DFT results

r²SCAN run on CrS (Fm-3m) finished: conventional cell volume = 128.9 Å³, number of formula units Z = 4
GGA-PBEsol run on RuCuAl (I4mm) finished: conventional cell volume = 77.09 Å³, number of atoms in the cell = 6
LAK run on LaScO3 (R-3c) finished: conventional cell volume (hexagonal axes, 30 atoms) = 411.9 Å³
r²SCAN run on CsCoF4 (P4/mmm) finished: conventional cell volume (6 atoms) = 98.16 Å³
SevenNet-0 (machine-learned potential) run on HgGaSn2O6 (R3) finished: conventional cell volume (hexagonal axes, 30 atoms) = 379.7 Å³, volume per atom = 12.66 Å³
HSE run on BaSrPtO3 (C2/m) finished: conventional cell volume = 391.9 Å³, number of formula units Z = 4, volume per atom = 16.33 Å³
r²SCAN run on gamma′-Fe4N (Pm-3m) finished: conventional cell volume = 54.50 Å³, number of formula units Z = 1
GGA-PBEsol run on ZrCrN (P4/nmm) finished: conventional cell volume = 71.39 Å³, number of formula units Z = 2
GGA-PBE run on Sc2O3 (R-3c) finished: conventional cell volume (hexagonal axes) = 356.7 Å³, number of atoms in the cell = 30
r²SCAN run on ZnO (I4cm) finished: conventional cell volume (Z = 8) = 211.8 Å³
r2SCAN+rVV10 run on Sc2BC2 (I4/mmm) finished: conventional cell volume (10 atoms) = 117.7 Å³
HSE run on In3Al2P2Sb3 (R3m) finished: conventional cell volume (hexagonal axes) = 863.3 Å³, number of formula units Z = 3
AM05 run on C15 Laves phase CeIr2 finished: conventional cell volume = 423.8 Å³, number of atoms in the cell = 24
r²SCAN run on PtZn2Al (Pmmn) finished: conventional cell volume (8 atoms) = 113.7 Å³, volume per atom = 14.21 Å³
HSE run on Ba2MgSeO6 (Fm-3m) finished: conventional cell volume (Z = 4) = 501.2 Å³
r²SCAN run on K2FeO3F (P-3m1) finished: conventional cell volume (14 atoms) = 246.3 Å³
r2SCAN+U run on Ba2CaCu2MoO8 (P4/mmm) finished: conventional cell volume (Z = 1) = 184.1 Å³
MACE-MPA-0 (machine-learned potential) run on Rb3K3OTe2 (Fmm2) finished: conventional cell volume (Z = 4) = 1374 Å³
SOGGA11 run on Pb2SnSiP4 (I-4) (remark: doubtful: it relaxed to a cell whose proportions differ from the given one's by over 8%) finished: conventional cell volume = 375.8 Å³, number of formula units Z = 2, volume per atom = 23.49 Å³
r²SCAN run on Y2ScInN4 (I-4m2) finished: conventional cell volume = 215.0 Å³, number of atoms in the cell = 16
r²SCAN run on Ti5Te (P-62m) finished: conventional cell volume (6 atoms) = 105.6 Å³
PBE+D3(BJ) run on Janus SnSSe (P3m1) finished: conventional cell volume = 72.08 Å³, number of formula units Z = 1
GGA-PBE run on rock-salt HfC (Fm-3m) finished: conventional cell volume = 98.60 Å³, number of atoms in the cell = 8, volume per atom = 12.32 Å³
MACE-MPA-0 (machine-learned potential) run on NbNi8 (I4/mmm) finished: conventional cell volume (18 atoms) = 209.3 Å³
r²SCAN run on MnZnGaGe2 (Cmme) finished: conventional cell volume (20 atoms) = 343.4 Å³, volume per atom = 17.17 Å³
PET-OMat-S (machine-learned potential) run on InTaSe4 (P2/c) finished: conventional cell volume (12 atoms) = 307.0 Å³
DFT-LDA run on ordered Cd0.2Zn0.8Te (R3m) finished: conventional cell volume (hexagonal axes) = 855.9 Å³, number of atoms in the cell = 30, volume per atom = 28.53 Å³
PET-OMAD-S (machine-learned potential) run on AgNO3 (R-3c) finished: conventional cell volume (hexagonal axes) = 383.2 Å³, number of formula units Z = 6
B3LYP run on ZnWN2 (P-6m2) finished: conventional cell volume (Z = 1) = 47.08 Å³
GGA-PBEsol run on YAlGa2N4 (R-3m) finished: conventional cell volume (hexagonal axes, Z = 3) = 248.4 Å³, volume per atom = 10.35 Å³
r2SCAN+U run on FrMn(SeO4)2 (C2/m) finished: conventional cell volume (Z = 2) = 421.9 Å³, volume per atom = 17.58 Å³
r2SCAN+D3(BJ)-ATM run on RbScS2O8 (P-3m1) finished: conventional cell volume (12 atoms) = 187.6 Å³, volume per atom = 15.63 Å³